Simulation summary

compound & symmetry & case & method & median mean free path of heat carriers [nm] & median group velocity of heat-carrying phonons [km/s] & median relaxation time of heat-carrying phonons [ps] \\
\hline
Li2PtO3 & C2/m & at 300 K & r²SCAN & 20 & 2.9 & 6.0 \\